Computed values

SrPb(BO3)2 (space group R-3) | r2SCAN+rVV10 | electron density-of-states effective mass 1.02 mₑ | minimum directional electron effective mass 0.69 mₑ | electron effective mass in the heaviest direction 2.80 mₑ | CB to CB+1 separation ΔE at the CBM k-point 4.32 eV | DOS effective mass md* for holes 7.88 mₑ | effective hole mass mh* along the direction of smallest mass 2.35 mₑ
rock-salt BaS (space group Fm3̄m) | PBEsol | direction-averaged lattice contribution to the thermal conductivity at room temperature 7.429 W m-1 K-1 | κl,avg (300 K, no isotope scattering) 7.469 W m-1 K-1
Nb3ReCo2 (space group Fmm2) | r2SCAN | density 10.94 g/cm³ | E_hull (compound itself excluded from the hull) 111 meV per atom | cohesive energy of the solid 6.14 eV/atom | total DOS at the Fermi energy 1.03 per eV per atom
Sr₂AgAu (space group Amm2), wavelength: 633, thickness: 10 | r2SCAN | lowest plasma energy ħω_p over all polarisations 3.69 eV | reflectivity at 633 nm 56 % | plasmonic figure of merit −ε′/ε″ at 633 nm 0.54 | L* value 77 | a* 6 | colour coordinate b* 1